Computed values

O12Sc4Ti3 (P-1); r²SCAN; density 4.20 g/cm³; cohesive energy 6.99 eV/atom
Ag3NbSe2Te2 (Cmm2); r2SCAN+rVV10; bulk modulus 25 GPa